First-principles data

Formula	Symmetry	Case	Method	Energy of cleavage [J m-2]
lithium bismuth chloride LiBiCl4	C2/m	atomically thin sheet, thickness of 2 layers	PBE+D3(BJ)	0.18
W3Nb2S5Se5	Cm	atomically thin sheet, number of layers: 1	PBE+D3(BJ)	0.57